DFT results

HfGe₂–4H-SiC (0001) interface
functional: r2SCAN with HSE06 band edges
remark: this method failed its lab check
electron barrier: 1.05 eV
hole barrier: 2.09 eV